Computed values

Crystal & Symmetry & Method & Isochoric heat capacity (50 K) [J/(mol K)] & Isochoric heat capacity (100 K) [J/(mol K)] & Isochoric heat capacity (200 K) [J/(mol K)] & Isochoric heat capacity (298 K) [J/(mol K)] & Isochoric heat capacity (600 K) [J/(mol K)] & Isochoric heat capacity (1000 K) [J/(mol K)] & expt. \\
\hline
WCoP2 & #194 & r2SCAN & 13.6 & 40.0 & 73.2 & 86.0 & 96.0 & 98.4 & - \\
cobalt(II) carbonate (CoCO3) & #62 & r²SCAN+U & 9.5 & 32.5 & 61.5 & 77.0 & 103.0 & 115.0 & CoCO3 (R-3c): heat capacity 80.1 J/(mol K) (298 K) \\